DFT results

With PW91, we obtain for trigonal Ge5Si7 (P3m1) a cell volume V (Z = 1) of 265.2 Å³. Calculations on monoclinic Ti2AgSi2 (C2/m) with r²SCAN yield a cell volume V of 312.6 Å³ and a number of formula units Z of 4. Calculations on YBiV2O8 (I-4m2) with r²SCAN+D3(BJ)-ATM yield a cell volume V (24 atoms) of 329.4 Å³. Calculations on NbW (Cmmm) with PET-OMat-S (machine-learned potential) yield a cell volume V (Z = 2) of 68.34 Å³ and a volume per atom of 17.08 Å³. With PET-MAD-S 1.6 (machine-learned potential), we obtain for tetragonal CuCl (I4_1/amd) a cell volume V of 333.1 Å³, a number of atoms in the cell of 16 and a volume per atom of 20.82 Å³. With r²SCAN, we obtain for hexagonal V2CS (P6_3/mmc) a cell volume V of 90.32 Å³ and a number of formula units Z of 2. Calculations on orthorhombic IrGa2 (Immm) with HSE06 yield a cell volume V of 85.65 Å³ and a number of atoms in the cell of 6. With rVV10, we obtain for orthorhombic C2H6Se2 (P2_12_12_1) a cell volume V of 486.8 Å³ and a number of formula units Z of 4. Calculations on orthorhombic W2AlN3 (Immm) with SevenNet-0 (machine-learned potential) yield a cell volume V of 115.0 Å³ and a number of atoms in the cell of 12. Calculations on trigonal Re2Mo2S7Se (P3m1) with PBE+D3(BJ) yield a cell volume V of 206.6 Å³, a number of atoms in the cell of 12 and a volume per atom of 17.22 Å³. With GGA-PBEsol, we obtain for trigonal ZrNbMo4 (P-3m1) a cell volume V (6 atoms) of 98.34 Å³ and a volume per atom of 16.39 Å³. With r²SCAN, we obtain for monoclinic LiLa2PtO6 (P2_1/c) a cell volume V (Z = 2) of 247.4 Å³. With r²SCAN, we obtain for NiAs-type TiS a cell volume V (Z = 2) of 59.46 Å³ and a volume per atom of 14.86 Å³. Calculations on triclinic Li2TiSiO5 (P-1) with r²SCAN yield a cell volume V of 192.2 Å³, a number of atoms in the cell of 18 and a volume per atom of 10.68 Å³. With r²SCAN, we obtain for cubic Hf3Zn3C (Fd-3m) a cell volume V (Z = 16) of 1744 Å³ and a volume per atom of 15.57 Å³. With PBE0, we obtain for ilmenite KSbO3 a cell volume V (hexagonal axes, 30 atoms) of 462.9 Å³.